Calculated properties

Zn₄AlPS₄ (I4̄) | DFT (r2SCAN) | unit cell volume 396.6 Å³ | number of atoms in the cell 20 | volume per atom 19.83 Å³
Ba₂Pt₄InSn (P3̄m1) | DFT (r2SCAN) | cell volume 207.3 Å³ | number of formula units Z 1 | volume per atom 25.92 Å³
C28H32HgO9 (C2) | HSE06+D3 | volume of the conventional unit cell 1299 Å³ | number of atoms in the cell 140
Pb4Sb2O (I4mm) | DFT (r2SCAN) | conventional cell volume 403.5 Å³ | number of atoms in the cell 14
In₄Sb₃P (P4̄3m) | DFT-PBEsol | volume of the unit cell 257.4 Å³ | number of formula units Z 1 | volume per atom 32.17 Å³
Au2Cu3In (P-62m) | PET-MAD-S 1.6 (machine-learned potential) | unit cell volume (6 atoms) 92.25 Å³ | volume per atom 15.37 Å³
perovskite gadolinium scandium oxide | DFT-PBE | unit cell volume (Z = 4) 256.0 Å³
MgScPdNi (F4̄3m) | WC | unit-cell volume (16 atoms) 249.8 Å³ | volume per atom 15.61 Å³
AgZn₂BO₄ (I4̄2m) | r2SCANh | unit cell volume 165.0 Å³ | number of formula units Z 2
LaMgGa (Pnma) | DFT (r2SCAN) | unit cell volume 306.6 Å³ | number of formula units Z 4 | volume per atom 25.55 Å³
CaY₃Pt₄Zn₂ (C2) | DFT-PBEsol | cell volume V (Z = 2) 401.7 Å³
alpha-tellurium(IV) oxide | HSEsol | unit cell volume 173.2 Å³ | number of atoms in the cell 12 | volume per atom 14.43 Å³
TiNi2Al (Fm-3m) | SevenNet-0 (machine-learned potential) | conventional cell volume (16 atoms) 204.3 Å³
Sr4Ni2Ge (P-3m1) | DFT (r2SCAN) | cell volume (7 atoms) 238.8 Å³
BeB₇P₈ (F4̄3m) | DFT (r2SCAN) | conventional cell volume 769.3 Å³ | number of atoms in the cell 64 | volume per atom 12.02 Å³
T2-phase Ta₅GeB₂ | DFT (r2SCAN) | unit cell volume (Z = 4) 453.4 Å³